| Compound | Symmetry | Theory | Remark | Result |
|---|---|---|---|---|
| Zr3CuO | Cmcm | r²SCAN+rVV10 | - | magnetic moment 0.00 μB per formula unit |
| tetragonal LaYMgZn | P4mm | DFT (r2SCAN) | - | net magnetic moment 0.27 μB per formula unit |
| Ag2HgGeTeS3 | Cm | r²SCAN+rVV10 | - | net moment 0.00 μB/formula unit |
| tetragonal Ba₂RuSnO₆ | P4/mmm | DFT (r2SCAN) | doubtful; another spin order may be lower | total magnetic moment 2.03 μB/formula unit |